First-principles data

With r2SCAN meta-GGA, we obtain for cubic intermetallic RuRhIn2 in Fm-3m, cubic a per-atom electron population of the occupied Ru(4d) states of 7.6, a mean energy of the filled ruthenium 4d states measured from the Fermi level of -1.67 eV, a per-atom electron population of the occupied Rh(4d) states of 8.5, a mean energy of the filled rhodium 4d states measured from the Fermi level of -2.26 eV, a per-atom electron population of the occupied In(5s) states of 0.9 and a mean energy of the filled indium 5s states measured from the Fermi level of -6.60 eV.

With r2SCAN+rVV10 with HSE06 band edges, we obtain for a film of CaMg2Sb2(0001) (P-3m1) on InSe(0001) (P-6m2) a valence band step from InSe to CaMg2Sb2 of 1.44 eV and a conduction band step from InSe to CaMg2Sb2 of 1.52 eV.

With r2SCAN meta-GGA, we obtain for monoclinic barium aluminum fluoride Ba2AlF7 in C2/c, monoclinic (remark: without LO-TO splitting) a highest optical phonon frequency at Γ of 715 cm^-1.

With r2SCAN+U, we obtain for triclinic cesium cobalt fluoride Cs4Co3F10 in P-1, triclinic an elastic constant C44 of 14.3 GPa, an elastic constant C55 of 17.3 GPa, an elastic constant C66 of 13.4 GPa, an elastic constant C14 of -0.1 GPa, an elastic constant C15 of 0.0 GPa and an elastic constant C16 of -0.1 GPa.

Calculations on Pt3TeSe2S3 in Cm with TM yield a computed bandgap of 0.00 eV.

Calculations on β-CuNb2O6 (evaluated at temperature T = 600 K) with r2SCAN meta-GGA yield an a-axis phonon thermal conductivity κph of 2.2 W/mK, a lattice thermal conductivity along the b axis of 2.9 W/mK and a c-axis phonon thermal conductivity kph of 2.9 W/mK.

Calculations on conduction electrons in tetragonal Sc2O2Te in I4/mmm, tetragonal with r2SCAN + spin-orbit coupling (remark: The undoped crystal's own electrons and holes change the coefficient by 10 μV/K or more up to 10¹⁸ per cm³ at 300 K, up to 10²⁰ at 600 K and up to 10²⁰ at 900 K, and the second set's often at heavier doping and lower temperature too. Those values, of which some even have their sign reversed, hang on the gap, and on giving electrons and holes the same relaxation time. r2SCAN usually makes a gap too narrow. HSE06 gives these bands a gap of 0.55 eV) yield a Seebeck coefficient at 900 K and a carrier concentration of 1e+18 cm⁻³ of 208 μV/K, a Seebeck coefficient at 900 K and a carrier concentration of 1e+19 cm⁻³ of 189 μV/K, a Seebeck coefficient at 900 K and a carrier concentration of 1e+20 cm⁻³ of -43 μV/K and a Seebeck coefficient at 900 K and a carrier concentration of 1e+21 cm⁻³ of -122 μV/K.

Calculations on orthorhombic ordered Be2Hf0.25Zr0.75 in Fmmm, orthorhombic with PET-MAD-S 1.6 (machine-learned potential) yield a ΔEf of -0.20 eV per atom.

With DFT (PBEsol), we obtain for chalcopyrite-type CuPN2 (uniaxially strained by +1.5% along [110]) a lowest zone-center optical phonon frequency (negative if imaginary) of 110.9 cm^-1, a lattice thermal conductivity at 300 K, averaged over x, y and z of 13.25 W/mK, a κL perpendicular to c at 300 K of 12.54 W/mK, a c-axis lattice thermal conductivity at 300 K of 14.68 W/mK and an average lattice thermal conductivity of the isotopically pure crystal at 300 K of 13.30 W/mK.

With r2SCAN meta-GGA, we obtain for Sc2Zr2Tl4C3 in R-3m a cell volume per atom of 19.1 Å³ per atom.

Calculations on the (201) surface of C6H6Cl2FeN2S2 in C2/c (ending in H over H, C, C (out of CCl), Cl (out of CCl), H, S, N and FeC2, from the bulk band edges) with HSE06 hybrid DFT yield an E_vac − E_CBM of 1.95 eV.

With r2SCAN meta-GGA, we obtain for hexagonal intermetallic YScZn2Sn2 in P6_3/mmc, hexagonal an unscreened free-electron (Drude) plasma energy of 2.31 eV, a minimum Drude plasma frequency over polarization directions of 1.76 eV, a lowest plasmon energy ħω_pl of 13.73 eV, a solar absorptivity of the opaque material of 47 %, a daylight transmission at 10 nm thickness of 22 % and a bandwidth of hyperbolic dispersion of 0.00 eV.

With HSE06 hybrid DFT, we obtain for monoclinic HAlSeO5 in C2/c, monoclinic a cell volume per atom of 10.6 Å³ per atom.

With r2SCAN meta-GGA, we obtain for tetragonal cesium silver mercury fluoride CsAg2Hg2F7 in I4/mmm, tetragonal a plasma energy ħω_p of 0.26 eV, a root-mean-square Fermi velocity of 1.61 ×10⁵ m/s, a smallest intraband plasma frequency of 0.24 eV and a max. plasma freq. of 0.27 eV.

With mBEEF, we obtain for tetragonal palladium aluminum selenide PdAl2Se4 in P-42m, tetragonal a cell volume per atom of 24.6 Å³ per atom.

Calculations on hexagonal SrScSi4N7 in P6_3mc, hexagonal (gap: HSE06, wavelength: 589, thickness: 500) with r2SCAN with independent particles and HSE06's gap yield a difference in optical absorption threshold between polarizations of 0.14 eV, an absorption coefficient at 589 nm of 0.00 per μm, a maximum theoretical power conversion efficiency (PCE) of a solar absorber layer 500 nm thick of 0.0 %, a high-frequency dielectric constant ε∞ in the independent-particle approximation of 4.59 and a νd of 32.0.

With r2SCAN+rVV10, we obtain for monoclinic TaNi2Te2S in P2_1/m, monoclinic a Ni 3d partial density of states at the Fermi level per eV per Ni atom of 0.77, a Ta 5d partial density of states at the Fermi level per eV per Ta atom of 0.33, a Te 5s partial density of states at the Fermi level per eV per Te atom of 0.007, a Te 5p partial density of states at the Fermi level per eV per Te atom of 0.34 and a S 3p partial density of states at the Fermi level per eV per S atom of 0.37.

Calculations on tetragonal lanthanum manganese copper phosphide LaMnCuP2 in I-4m2, tetragonal with r2SCAN meta-GGA yield a mean energy of the filled copper 3d states measured from the Fermi level of -3.42 eV, a per-atom electron population of the occupied P(3p) states of 4.0 and a mean energy of the filled phosphorus 3p states measured from the Fermi level of -3.54 eV.

With r2SCAN meta-GGA, we obtain for β-B2O3 in Cmc2_1, orthorhombic (remark: signs depend on the cell's orientation) an ionic Pockels tensor component r13^ion of 0.09 pm/V, an ionic Pockels tensor component r33^ion of 0.08 pm/V, an ionic Pockels tensor component r51^ion of 0.00 pm/V, an ionic Pockels tensor component r23^ion of -0.11 pm/V and an ionic Pockels tensor component r42^ion of -0.11 pm/V.

Calculations on tetragonal gold indium fluoride AuInF5 in P4/n, tetragonal with rVV10 (remark: without LO-TO splitting) yield a highest optical phonon frequency at Γ of 518 cm^-1.

With HSE06+D3(BJ), we obtain for the neutral Li self-interstitial in trigonal lithium palladium bromide Li2PdBr6 in P-31m, trigonal (27-atom simulation cell, with respect to the elemental phases) (remark: doubtful: it includes the strain energy of another functional's geometry) a formation energy E_f of -2.55 eV.

With HSE06 hybrid DFT, we obtain for tetragonal ordered Ga0.2Al0.8N in I4/m, tetragonal (uniaxially strained by -3% along [100]) an electron band mass of 0.38 mₑ.

Calculations on monoclinic C2H8NCl in P2_1/m, monoclinic with r2SCAN+rVV10 yield a B0 of 15 GPa.

Calculations on monoclinic gallium chromium sulfide GaCrS3 in C2/c, monoclinic (evaluated at temperature T = 600 K) with r2SCAN meta-GGA yield a phonon frequency below which 50% of the heat is carried of 47 cm^-1 and a phonon frequency below which 90% of the heat is carried of 98 cm^-1.

With HSE06 hybrid DFT, we obtain for trigonal ZnHg2SSe2 in P3m1, trigonal a DOS within ~0.2 eV of EF of 0.305 states/eV per atom.

With HSE06 hybrid DFT, we obtain for the trigonal uranium vanadium oxide UV2O6 (11-20) surface in P-31m, trigonal (film thickness 9.9 Å) a net magnetization of 0.44 μB/atom.

Calculations on monoclinic Cu3Mg2SbO6 in C2/m, monoclinic with HSE06 hybrid DFT yield a cell volume per atom of 11.9 Å³ per atom.

Calculations on R-3c LaCuO3(11-20) on R-3c LaAlO3(10-14) with r2SCAN+rVV10 yield a d_min (film–substrate) of 1.89 Å and an interface dipole of 0.43 eV.

Calculations on Cl on S's site in Sr3TeS2 in Immm (in the growth that favours it most) with r2SCAN+rVV10 with HSE06 band edges yield an E_form at the VBM (q = +1) of -2.49 eV and an E_form at the VBM (q = 0) of 0.11 eV.

With r2SCAN meta-GGA, we obtain for Li4OCl2 in I4/mmm a density of 2.06 g/cm³, an energy relative to competing phases of 16 meV per atom and a cohesion energy of 3.68 eV per atom.

With r2SCAN meta-GGA, we obtain for monoclinic intermetallic ScNb5Ru6 in P2/m, monoclinic a distance between the nearest niobium and ruthenium atoms of 2.68 Å and a distance between the nearest scandium and ruthenium atoms of 2.68 Å.

With r2SCAN meta-GGA, we obtain for monoclinic calcium yttrium scandium sulfide Ca2YScS4 in P2/m, monoclinic a plasma energy ħω_p of 4.24 eV, a root-mean-square Fermi velocity of 6.14 ×10⁵ m/s, an electrical resistivity times electron MFP of 17.6 ×10⁻¹⁶ Ω m², a smallest intraband plasma frequency of 3.46 eV, a max. plasma freq. of 4.66 eV and a resistivity–mean free path product along the best axis of 14.9 ×10⁻¹⁶ Ω m².